Calculated properties

We ran PBEsol on CsCl-type TaRu and found that its unit cell volume is 30.98 Å³ and its number of formula units Z is 1.